Simulation summary

thallium zirconium tantalum oxide (TlZr<sub>2</sub>TaO<sub>8</sub>) (Cmmm) by r2SCAN + spin-orbit coupling -> valence-band spin splitting 0.00 meV, VB spin-splitting coefficient α 0.00 eV Å, spin splitting of the conduction band 0.00 meV, conduction-band spin-splitting coefficient α 0.00 eV Å
rubidium sodium lead oxide (Rb<sub>3</sub>NaPbO<sub>4</sub>) (P2<sub>1</sub>/c) by r2SCAN + spin-orbit coupling -> valence-band spin splitting 0.00 meV, VB spin-splitting coefficient α 0.00 eV Å, spin splitting of the conduction band 0.00 meV, conduction-band spin-splitting coefficient α 0.00 eV Å